Computed values

With r2SCAN, we obtain for Hf3Mg2 in R-3m an energy of formation of 0.20 eV/atom. Calculations on Ba9Sn3N2 in P-3m1 with r2SCAN yield an interband ε2 (3 eV) of 8.4 and an interband ε2 (5 eV) of 4.2. Calculations on a Zr_Y center in PSSe3Y in P-1 with HSE06 yield a transition level above valence band (+1/0) of 1.48 eV and a transition level below conduction band (+1/0) of 0.66 eV. Calculations on SrBr2·6H2O in P321 with r²SCAN+rVV10 yield a mean Bader basin volume (Sr) of 16.4 Å³, a mean Bader basin volume (O) of 18.1 Å³, a mean Bader basin volume (H) of 2.3 Å³ and a mean Bader basin volume (Br) of 39.1 Å³.